Calculated properties

- SrZrV2O8 (P-3m1), hole-type charge carriers: r²SCAN + SOC S at carrier concentration 1e+18 cm⁻³ and T = 600 K 730 μV K⁻¹, S at carrier concentration 1e+19 cm⁻³ and T = 600 K 532 μV K⁻¹, S at carrier concentration 1e+20 cm⁻³ and T = 600 K 336 μV K⁻¹, S at carrier concentration 1e+21 cm⁻³ and T = 600 K 166 μV K⁻¹
- AuInSnSe3 (Cmcm): r²SCAN+rVV10 volume per atom 25 Å3/atom
- Sr3CaF8 (I4/mmm), hole-type charge carriers: HSE06 + SOC S at carrier concentration 1e+18 cm⁻³ and T = 300 K 809 μV K⁻¹, S at carrier concentration 1e+19 cm⁻³ and T = 300 K 611 μV K⁻¹, S at carrier concentration 1e+20 cm⁻³ and T = 300 K 414 μV K⁻¹, S at carrier concentration 1e+21 cm⁻³ and T = 300 K 230 μV K⁻¹
- Cd2Si2As3P (C2): r²SCAN shifted to the HSE06 gap refractive index for 589 nm light polarised parallel to the a-axis 3.79, refractive index nb at 589 nm 3.81, refractive index at 589 nm normal to the ab plane 3.82
- Ti4ZnGeN2 (P-6m2): DFT (r2SCAN) elastic constant C11 299 GPa, elastic constant C12 94.3 GPa, elastic constant C13 103 GPa, elastic constant C33 288 GPa, elastic constant C44 111 GPa
- Ta5B6 (Cmmm): DFT (r2SCAN) mass density 13.77 g/cc, energy above the lowest-energy combination of other phases -1 meV atom⁻¹, cohesive energy 7.80 eV atom⁻¹, DOS(EF) 0.23 per eV per atom
- BaHgPdF6 (C2): DFT (r2SCAN) Ba-site Vzz -8.70 ×10²¹ V/m², (Vxx − Vyy)/Vzz at the Ba site 0.23, size of the Ba NMR quadrupolar coupling CQ 49.6 MHz, highest nuclear quadrupole resonance frequency of barium 25.0 MHz
- SrSnS3(100) (Pnma), S-terminated, with Sr beneath, from the bulk band edges: hybrid DFT (HSE06) valence band maximum below the vacuum level 6.4 eV